## Ti4RuAg (P4/mmm), (110) surface, 8.5 Å film
HSE06 results
remark: doubtful: it includes the strain energy of another functional's geometry
surface formation energy: 2.20 J m⁻²